Simulation summary

With DD-RSH-CAM with spin-orbit coupling, we obtain for germanium disulfide (No. 122) an offset of the lowest direct gap above the band gap calculated with DD-RSH-CAM of 0.13 eV.
With DD-RSH-CAM with spin-orbit coupling, we obtain for Hg3SbS4Cl (R3m) an offset of the lowest direct gap above the band gap calculated with DD-RSH-CAM of 0.04 eV.